[r2SCAN+rVV10 with HSE06 band edges] HgCd3Te4 in I-42m, Hg on Cd's site, site 2b at 0 0 0.5, in the growth that favours it most: ΔHf (EF = E_VBM + Eg/2) = 0.01 eV
[r2SCAN with HSE06 band edges] BaSi₂O₂N₂ in Pbcn, substitutional S impurity at the N site, at the defect's most favorable μ limit: ΔHf (EF = E_VBM + Eg/2) = 3.29 eV